Calculations on MgF2 (101) on GeS (100) with r2SCAN+rVV10 with HSE06 band edges yield a valence band offset Ev(MgF2) − Ev(GeS) of -5.55 eV and a conduction band offset Ec(MgF2) − Ec(GeS) of 2.39 eV. Calculations on PdZn3Al12 (P4/mmm) with r2SCAN yield a nearest-neighbour Al–Al distance of 2.76 Å, a nearest-neighbour Pd–Al distance of 2.76 Å and a nearest-neighbour Zn–Al distance of 2.79 Å. With r2SCAN+rVV10, we obtain for orthorhombic Ba6As3O (#36) (300 K) (remark: metallic, and in good metals electrons carry most of the heat; the lattice part leaves out scattering by electrons, so may be too high) a κph ∥ a of 0.81 W/(m·K), a b-axis lattice thermal conductivity of 0.73 W/(m·K) and a c-axis lattice thermal conductivity of 1.1 W/(m·K). With HISS, we obtain for trigonal HfV3S3Se5 (#156) (using the HfSn3S3Se5 cell parameters) a net magnetization of 0.3 μB/atom. With r2SCAN+rVV10, we obtain for tetragonal AgIn2AsSe2 (#119) a distance to the convex hull of 15 meV atom⁻¹, an E_coh of 3.26 eV per atom and a ρ_calc of 5.68 g/cm^3. Calculations on orthorhombic Mg5Ag2In2 (#64) with r2SCAN yield a ⟨q_Bader⟩(Mg) of 1.46 e, a ⟨q_Bader⟩(Ag) of -2.11 e and a ⟨q_Bader⟩(In) of -1.55 e. With r2SCAN, we obtain for orthorhombic YbPdIn2 (#63) an elastic modulus c11 of 112 GPa, an elastic modulus c12 of 56.2 GPa, an elastic modulus c13 of 71.3 GPa, an elastic modulus c22 of 105 GPa, an elastic modulus c23 of 54.2 GPa and an elastic modulus c33 of 97.1 GPa. With r2SCAN, we obtain for cubic MnCo2 (#227) an imaginary part of the dielectric constant due to interband transitions at 0.5 eV of 24, an imaginary part of the dielectric constant due to interband transitions at 0.75 eV of 14, an imaginary part of the dielectric constant due to interband transitions at 1 eV of 21, an imaginary part of the dielectric constant due to interband transitions at 1.25 eV of 29, an imaginary part of the dielectric constant due to interband transitions at 1.5 eV of 26 and an imaginary part of the dielectric constant due to interband transitions at 2 eV of 20. With r2SCAN with hybrid band edges, we obtain for a-Hf0.9Nd0.1O1.95 on top of 4H-SiC (remark: a learned potential made the glass; 4f levels left out) a valence band offset (barrier for holes) of 2.142 eV. With r2SCAN+rVV10, we obtain for tetragonal KIn2Bi3 (#113) an elongation of the crystal's equilibrium form of 1.07, a Wulff shape flatness of 1, a surface area fraction of the dominant form on the equilibrium crystal shape of 42 %, a weighted surface energy of the Wulff shape of 0.43 J/m^2, a formation energy ΔEf for a 5 nm crystallite of -0.103 eV per atom and a sphericity of the Wulff shape of 0.96. With r2SCAN+D4, we obtain for O-site Se (Se_O) (site 1 of 3) in monoclinic lanthanum metaborate (LaB3O6) (#15) (on 1 of 36 sublattice sites) (remark: doubtful: the cell isn't fully relaxed) a calculated width of the largest electronic gap close to EF of 4.296 eV and a calculated E_LUMO − E_HOMO of 4.296 eV. Calculations on a vacancy on the Ba sublattice (V_Ba) in hexagonal Ba3(BO3)P (#194) (Wyckoff position 4f (1/3, 2/3, 0.6), most favorable growth conditions for the defect) with r2SCAN with HSE06 band edges (remark: further charges may be stable) yield a formation energy in the -1 charge state with the Fermi level at the valence band maximum of 2.56 eV and a formation energy in the -2 charge state with the Fermi level at the valence band maximum of 3.10 eV. Calculations on monoclinic Ca3In2 (#15) with r2SCAN yield a Re εr at 633 nm wavelength of -8.0 and an absorptive part ε2 of the complex permittivity for 633 nm light of 12. With r2SCAN, we obtain for Zr3Ir2PdZn2Al (Amm2) a ρλ along the worst axis of 19.3 ×10⁻¹⁶ Ω m². Calculations on the (10-10) MAX-phase Zr2GaC surface with the study of adsorption in HSE06 (starting from r2SCAN's structures) yield an adsorption energy E_ads of H at the HSE06 level of -0.84 eV. Calculations on Mn substituting for Cu (site 1 of 4) in Cu10Sn3 (P63/m) (1 in 20) with PBEsol yield a substitution energy E_sub of 0.7 eV. With r2SCAN, we obtain for La2Ni4AlP3 (P-4m2) a Re εr at 633 nm wavelength of 4.7 and an absorptive part ε2 of the complex permittivity for 633 nm light of 13. With vdW-DF3-opt2, we obtain for cubic ammonium chloride (NH4Cl) (#215) a c33 of 48.6 GPa, a c44 of 15.8 GPa and a c66 of 15.8 GPa. With r2SCAN, we obtain for RaAm(CO3)2F (R-3m) an Am atomic magnetic moment μ(Am) of 5.46 Bohr magnetons. With r2SCAN+U+rVV10, we obtain for rhombohedral NaTl3VCl6 (#166) a zz component of the Na electric-field-gradient tensor in its principal axis system of -0.45 ×10²¹ V/m², an EFG asymmetry parameter η at the Na site of 0.00, an absolute value of the nuclear quadrupole coupling constant of sodium of 1.12 MHz, a highest nuclear quadrupole resonance frequency of sodium of 0.562 MHz, a zz component of the Tl electric-field-gradient tensor in its principal axis system of -12.0 ×10²¹ V/m² and an EFG asymmetry parameter η at the Tl site of 0.42. Calculations on tetragonal VFeRhIr (#119) with r2SCAN yield a g(EF) of 0.73 per eV per atom. With r2SCAN+rVV10, we obtain for Cu3NbS4 (110)/NaCl (110), fit 2 a shortest interatomic distance across the interface of 2.20 Å. Calculations on the (001) monoclinic PbTb2Te4 surface (#10) with r2SCAN+rVV10 (remark: 4f levels left out) yield a surface IP of 4.5 eV. Calculations on trigonal HgSbAs (#156) with rev-vdW-DF2 yield an atomic volume of 27 Å³ per atom.